Simulation summary

We ran r2SCAN+rVV10 on Sr2LaInSe5 in Cmc21, #36 and found that its electrons per atom (filled shells, Se 4p) is 4.9 and its band centre from the valence band top (filled shells, Se 4p) is -1.51 eV.

We ran r2SCAN on the BaAs2O6(11-22) surface in P-31m, #162 and found that its surface ionization energy is 6.76 eV.

We ran PBEsol on LiCu3 in Pm-3m, #221 and found that its lowest optical phonon at the zone centre (negative if imaginary) is 174.3 cm⁻¹.

When O-site N (NO) in δ-SrSiO3 (2i site at (0.44, 0.69, 0.86), under the growth conditions most favorable for the defect) is calculated with r2SCAN with HSE06 band edges, the formation energy with Fermi level at valence band top (charge +1) is 1.71 eV, the formation energy with Fermi level at valence band top (charge 0) is 2.05 eV and the formation energy with Fermi level at valence band top (charge -1) is 4.55 eV.